Q: What does r2SCAN+rVV10 give for CaLa2Te4 (P2/m) (at 600 K)?
A: The cubic forces at classical thermal displacements percent of harmonic is 28, the four phonon percent of heat carrying phonons scattering is 13 and the tunnelling percent of conductivity is 9.

Task: estimate the DFT (r2SCAN) result for PdCaTeO$_6$ (P-31c) (calculated at 300 K).
Answer: cubic forces at classical thermal displacements percent of harmonic 13, four phonon percent of heat carrying phonons scattering 4 and tunnelling percent of conductivity 2

Q: What does DFT (r2SCAN) give for GaBe$_2$CuS$_4$ (I-42m) (calculated at 600 K)?
A: The cubic forces at classical thermal displacements percent of harmonic is 24, the four phonon percent of heat carrying phonons scattering is 18 and the tunnelling percent of conductivity is 3.

Q: What does DFT (r2SCAN) give for YBaSi$_4$N$_7$ (P6$_3$mc) (calculated at 600 K)?
A: The cubic forces at classical thermal displacements percent of harmonic is 17, the four phonon percent of heat carrying phonons scattering is 6 and the tunnelling percent of conductivity is 9.

Task: estimate the DFT (r2SCAN) result for Pb$_2$SrO$_2$Se (P2$_1$/m) (calculated at 600 K).
Answer: cubic forces at classical thermal displacements percent of harmonic 29, four phonon percent of heat carrying phonons scattering 21 and tunnelling percent of conductivity 24

Task: estimate the DFT (r2SCAN) result for SrAs$_2$O$_6$ (P-31m) (calculated at 600 K).
Answer: cubic forces at classical thermal displacements percent of harmonic 16, four phonon percent of heat carrying phonons scattering 8 and tunnelling percent of conductivity 7

Task: estimate the r2SCAN+rVV10 result for PtTe (R-3m) (at 600 K).
Answer: cubic forces at classical thermal displacements percent of harmonic 29, four phonon percent of heat carrying phonons scattering 13 and tunnelling percent of conductivity 2

Q: What does DFT (r2SCAN) give for aluminum antimonate (AlSbO$_4$) (Cmmm) (calculated at 300 K)?
A: The cubic forces at classical thermal displacements percent of harmonic is 11, the four phonon percent of heat carrying phonons scattering is 3 and the tunnelling percent of conductivity is 1.

Task: estimate the r2SCAN+U result for nickel stannate (NiSnO$_3$) (R-3) (calculated at 300 K).
Answer: cubic forces at classical thermal displacements percent of harmonic 14, four phonon percent of heat carrying phonons scattering 4 and tunnelling percent of conductivity 2

Q: What does r2SCAN+rVV10 give for Sr$_2$BaSb$_2$ (P-3m1) (calculated at 600 K)?
A: The cubic forces at classical thermal displacements percent of harmonic is 28, the four phonon percent of heat carrying phonons scattering is 12 and the tunnelling percent of conductivity is 12.

Task: estimate the r2SCAN+rVV10 result for tellurium trioxide (TeO$_3$) (C2/m) (calculated at 300 K).
Answer: cubic forces at classical thermal displacements percent of harmonic 12, four phonon percent of heat carrying phonons scattering 5 and tunnelling percent of conductivity 0.00

Task: estimate the DFT (r2SCAN) result for Be$_2$RbPH$_2$ (Cmcm) (calculated at 600 K).
Answer: cubic forces at classical thermal displacements percent of harmonic 28, four phonon percent of heat carrying phonons scattering 19 and tunnelling percent of conductivity 8

Q: What does DFT (r2SCAN) give for Sr$_2$SiO$_3$Cl$_2$ (I4/m) (calculated at 300 K)?
A: The cubic forces at classical thermal displacements percent of harmonic is 15, the four phonon percent of heat carrying phonons scattering is 16 and the tunnelling percent of conductivity is 33.

Q: What does DFT (r2SCAN) give for IrSiS (P2$_1$/c) (calculated at 300 K)?
A: The cubic forces at classical thermal displacements percent of harmonic is 12, the four phonon percent of heat carrying phonons scattering is 2 and the tunnelling percent of conductivity is 0.00.

Q: What does DFT (r2SCAN) give for calcium copper selenite (CaCu(SeO$_3$)$_2$) (C2/c) (calculated at 300 K)?
A: The cubic forces at classical thermal displacements percent of harmonic is 16, the four phonon percent of heat carrying phonons scattering is 8 and the tunnelling percent of conductivity is 10.

Q: What does r2SCAN+U give for MnSr$_2$O$_3$F (P4/nmm) (calculated at 300 K)?
A: The cubic forces at classical thermal displacements percent of harmonic is 16, the four phonon percent of heat carrying phonons scattering is 18 and the tunnelling percent of conductivity is 16.

Q: What does r2SCAN+rVV10 give for VO2F (Pnma) (at 300 K)?
A: The cubic forces at classical thermal displacements percent of harmonic is 15, the four phonon percent of heat carrying phonons scattering is 17 and the tunnelling percent of conductivity is 6.

Q: What does r2SCAN+U give for barium nickel tantalate (Ba$_3$NiTa$_2$O$_9$) (P-3m1) (calculated at 600 K)?
A: The cubic forces at classical thermal displacements percent of harmonic is 20, the four phonon percent of heat carrying phonons scattering is 11 and the tunnelling percent of conductivity is 17.

Q: What does r2SCAN+rVV10 give for Ba2HOBr (P3m1) (at 600 K)?
A: The cubic forces at classical thermal displacements percent of harmonic is 29, the four phonon percent of heat carrying phonons scattering is 19 and the tunnelling percent of conductivity is 7.

Task: estimate the r2SCAN+rVV10 result for SrCaP2 (P-62m) (at 300 K).
Answer: cubic forces at classical thermal displacements percent of harmonic 20, four phonon percent of heat carrying phonons scattering 4 and tunnelling percent of conductivity 3

Task: estimate the DFT (r2SCAN) result for Zn5Se4S (R3m) (at 300 K).
Answer: cubic forces at classical thermal displacements percent of harmonic 22, four phonon percent of heat carrying phonons scattering 14 and tunnelling percent of conductivity 1

Q: What does r2SCAN+rVV10 give for orthorhombic silicon diphosphide (Pbam) (calculated at 600 K)?
A: The cubic forces at classical thermal displacements percent of harmonic is 19, the four phonon percent of heat carrying phonons scattering is 13 and the tunnelling percent of conductivity is 1.

Q: What does DFT (r2SCAN) give for Mg2GeO4 (Imma) (at 300 K)?
A: The cubic forces at classical thermal displacements percent of harmonic is 14, the four phonon percent of heat carrying phonons scattering is 3 and the tunnelling percent of conductivity is 3.

Q: What does DFT (r2SCAN) give for FeCaBaN$_2$ (C2/m) (calculated at 600 K)?
A: The cubic forces at classical thermal displacements percent of harmonic is 27, the four phonon percent of heat carrying phonons scattering is 9 and the tunnelling percent of conductivity is 6.